Simulation summary

Crystal; Space group; Case; Theory; Remark; Result
AgPb3; Pm-3m; -; PET-OMAD-S (machine-learned potential); doubtful: the cell and its end members may not have kept one structure; mixing energy relative to Pb and Ag in the Fm-3m structure 120.9 meV atom⁻¹
vacancy-ordered double perovskite Cs2TeCl6; Fm-3m; -; r²SCAN; -; ΔHf -1.52 eV atom⁻¹
Cu2ZnO2; I4/mmm; -; r²SCAN; -; "density ρ 4.21 g/cm3; formation energy with respect to competing phases 153 meV atom⁻¹; cohesive energy Ec 3.78 eV atom⁻¹"
BaMg2Sb2; P-3m1; (10-11) facet, slab thickness = 11.2 Å; GGA-PBE; -; "mean nearest-neighbor separation 2.945 Å; film thickness t from the outermost nuclear positions 10.64 Å; smallest interatomic separation 2.731 Å"
fluorite-type PtSn2; Fm-3m; -1.5% uniaxial strain parallel to [111]; r²SCAN; -; "density of electronic states g(E) within roughly 0.2 eV on either side of the Fermi level 0.316 states/eV per atom; average Fermi velocity 9.232 10⁵ m/s; Drude ħω_p (rms average over x, y and z) 5.886 eV; Drude ħω_p (ab-plane component) 5.922 eV; unscreened plasma frequency along c 5.815 eV; direction-averaged resistivity scaling figure of merit (ρ0λ) 14.63 10⁻¹⁶ Ω m²"
PtAuAl3; P3m1; wavelength: 633, thickness: 10; r²SCAN+rVV10; -; "CIELAB chroma 3; solar absorptivity of a planar surface 48 %; light transmittance τv for a 10-nm-thick layer 21 %; hyperbolic bandwidth 0.00 eV"
MnO2H; C2/m; -; r²SCAN; -; calculated minimum direct band gap 1.54 eV
trigonal BaSi2; P-3m1; (01-11) surface; GGA-PBE; -; work function Φ 3.29 eV